crystal & space group & functional & result \\
\hline
Mn$_3$CAs & I4/mcm & DFT-r2SCAN & volume of the conventional unit cell (20 atoms) 245.4 Å³ \\
KNa$_2$Pb$_2$Cl$_8$ & P-1 & DFT-PBEsol & unit cell volume 395.2 Å³; number of formula units Z 1 \\
NiSn & P6/mmm & MACE-MPA-0 (machine-learned potential) & unit-cell volume 104.4 Å³; number of atoms in the cell 6; volume per atom 17.40 Å³ \\
Zn$_2$SnSe$_4$ & I-4 & WC & conventional cell volume 345.0 Å³; number of formula units Z 2 \\